r2SCAN predicts that HfTi₄Zr in Immm has a conventional cell volume (12 atoms) of 229.3 Å³.

PBEsol gives Ce₂NiSi₃ in P6̄m2 a volume of the conventional unit cell of 110.9 Å³, a number of formula units Z of 1 and a volume per atom of 18.49 Å³.

SevenNet-l3i5 (machine-learned potential) predicts that Sr2RhO4 in I4/mmm has a unit cell volume of 198.5 Å³ and a number of formula units Z of 2.

LDA predicts that PbSn₂Te₃ in P3̄m1 has a unit-cell volume of 184.7 Å³ and a number of atoms in the cell of 6.

SevenNet-0 (machine-learned potential) gives WRuIrRh in Pmmm a unit cell volume of 58.43 Å³ and a number of formula units Z of 1.

r2SCAN+rVV10 gives AlZr₃ in P6₃/mmc a unit cell volume (8 atoms) of 167.2 Å³.

LDA predicts that Ga₅InN₆ in Cm has a conventional cell volume (24 atoms) of 284.3 Å³.

PBE predicts that Mg6Pd in Cmcm has a volume of the unit cell of 590.5 Å³, a number of atoms in the cell of 28 and a volume per atom of 21.09 Å³.